Simulation summary

Within rev-vdW-DF2, a (010) slab of monoclinic ZrY<sub>5</sub>Sb<sub>6</sub> in C2/m (19.3 Å slab) is found to have an electron work function of 3.79 eV.